Computed values

- Sc2Se3, sheet: rev-vdW-DF2 theoretical energy band gap 1.3 eV
- As1 Rh1 Y1 [Pnma, #62]: r²SCAN nearest-neighbour bond length d(Rh–As) 2.54 Å, nearest-neighbour bond length d(Y–As) 2.92 Å
- Sr2RhAg [Amm2]: r²SCAN principal component of the electric field gradient at the rhodium site 2.21 ×10²¹ V/m², EFG asymmetry (Rh) 0.40, principal component of the electric field gradient at the silver site 9.68 ×10²¹ V/m², EFG asymmetry (Ag) 0.89
- MgAl2TeS6 [C2/c]: r²SCAN nearest-neighbour bond length d(Al–S) 2.23 Å, nearest-neighbour bond length d(Mg–S) 2.50 Å, nearest-neighbour bond length d(Te–S) 2.50 Å
- Ba2 S3 Y1 [C2/m, #12]: r2SCAN+rVV10 resistivity × MFP, worst axis 30.5 ×10⁻¹⁶ Ω m²
- Bi2 Ge2 Hg1 [Pm, #6]: r2SCAN+rVV10 average volume per atom 29 A^3/atom
- Ac1 Mn2 O8 Sr3 [Amm2, #38]: r2SCAN+U magnitude of the Mn spin magnetic moment with spin-orbit coupling 3.10 μB, net spin moment with SOC 7.00 μB per formula unit
- C1 Ge1 Si8 [R3m, #160]: PBEsol average volume per atom 18 A^3/atom
- LuGe2NbO8 [I-4]: PBEsol (remark: doubtful) electron effective mass m* 1.83 m₀
- Co4 Hf5 Zn1 [P4/mmm, #123]: r²SCAN 11 component of the elastic stiffness tensor in Voigt notation 247 GPa, 12 component of the elastic stiffness tensor in Voigt notation 91.1 GPa, 13 component of the elastic stiffness tensor in Voigt notation 101 GPa, 33 component of the elastic stiffness tensor in Voigt notation 218 GPa, 44 component of the elastic stiffness tensor in Voigt notation 84.8 GPa, 66 component of the elastic stiffness tensor in Voigt notation 81.7 GPa
- Al2 Ru3 W1 [P4/mmm, #123]: PET-OMat-S (machine-learned potential) average volume per atom 14 A^3/atom
- As4 Ba2 Sr1 [Fdd2, #43], Se_As, site 16b at 0.09 0.33 1.0: r2SCAN+rVV10 with HSE06 band edges number of unpaired electrons (q = +1) 0.00, number of unpaired electrons (q = 0) 1, number of unpaired electrons (q = -1) 0.00